DFT results

tetragonal TlInTe2 [I4/mcm, No. 140] by PBEsol -> unit cell volume (Z = 4) 503.8 Å³, volume per atom 31.49 Å³
PtCu2 [P-3m1] by revPBE -> unit cell volume 41.25 Å³, number of atoms in the cell 3
CsTlTiCl6 [P3m1] by PBE -> unit cell volume 292.8 Å³, number of atoms in the cell 9, volume per atom 32.53 Å³
ferroelectric LiTaO3 [R3c] by vdW-DF2 -> unit cell volume (hexagonal axes, Z = 6) 338.1 Å³, volume per atom 11.27 Å³
BaSrGe4As4 [P2/m, No. 10] by rVV10 -> unit cell volume 263.8 Å³, number of formula units Z 1, volume per atom 26.38 Å³
terbium silver telluride TbAgTe2 [P-42_1m, No. 113] by HSEsol -> unit cell volume (8 atoms) 231.7 Å³, volume per atom 28.96 Å³
SnGe2Se2Te [Cmc2_1, No. 36] by PBEsol -> unit cell volume (Z = 4) 633.5 Å³
lanthanum tantalum oxide LaTaO4 [C2/c, No. 15] by PBEsol -> unit cell volume (Z = 4) 324.7 Å³
potassium calcium zirconium sulfide K2CaZrS4 [P2/m, No. 10] by r2SCAN+D3(BJ)-ATM -> unit cell volume 195.3 Å³, number of atoms in the cell 8
Li2AgIn4Rh5F30 [P-3, No. 147] by r²SCAN -> unit cell volume 539.7 Å³, number of atoms in the cell 42
C4Cl3CoO4Si [R3] by PET-OMat-S+D3(BJ) (machine-learned potential) -> unit cell volume (hexagonal axes, Z = 3) 748.4 Å³
Ag-Y-Pd compound AgYPd2 [P4/mmm, No. 123] by r2SCAN+rVV10 -> unit cell volume 72.67 Å³, number of atoms in the cell 4
Ti-Mo-Ru compound TiMoRu6 [P4/mmm, No. 123] by r²SCAN -> unit cell volume (8 atoms) 112.7 Å³
B20 MnSi by MACE-MPA-0 (machine-learned potential) -> unit cell volume 94.12 Å³, number of atoms in the cell 8
Ga6N5P [P3m1, No. 156] by PBE+D3(BJ) -> unit cell volume (12 atoms) 154.7 Å³
B1 NpS by PET-OMat-S (machine-learned potential) -> unit cell volume 166.7 Å³, number of atoms in the cell 8, volume per atom 20.84 Å³
Ga2AlP2As [P3m1] by LDA -> unit cell volume 125.0 Å³, number of atoms in the cell 6, volume per atom 20.83 Å³
lithium barium germanide Li2BaGe2 [I4/mmm, No. 139] by r2SCAN+rVV10 -> unit cell volume (10 atoms) 227.3 Å³
Ca2ScS3 [P-3m1] by r²SCAN -> unit cell volume (Z = 1) 125.3 Å³
yttrium gallium nitride YGa4N5 [I4/m, No. 87] by r²SCAN -> unit cell volume (Z = 2) 212.3 Å³
Cd2Hg2Se3Te [P3m1, No. 156] by PET-MAD-S 1.6 (machine-learned potential) -> unit cell volume 246.6 Å³, number of formula units Z 1
lanthanum selenide La4Se3 [R-3m, No. 166] by r2SCAN+rVV10 -> unit cell volume (hexagonal axes) 652.6 Å³, number of atoms in the cell 21
vanadium germanide VGe [P2_13, No. 198] by LAK -> unit cell volume (8 atoms) 116.6 Å³
KTiO(AsO4) [Pna2_1, No. 33] by PBE+D3 -> unit cell volume (Z = 8) 940.2 Å³